Computed values

At the r²SCAN level, the 57Fe Mössbauer spectrum of Sc2FeB6 (Pbam) shows an isomer shift against α-iron (Fe) of 0.14 mm/s, a quadrupole splitting (Fe) of -0.61 mm/s, a field gradient Vzz (Fe) of -3.25 ×10²¹ V/m² and a field gradient's asymmetry (Fe) of 0.90.
According to r²SCAN, the 57Fe Mössbauer spectrum of FeNiP6 (C2/m) has an isomer shift against α-iron (Fe) of -0.08 mm/s, a quadrupole splitting (Fe) of -0.44 mm/s, a field gradient Vzz (Fe) of -2.62 ×10²¹ V/m² and a field gradient's asymmetry (Fe) of 0.18.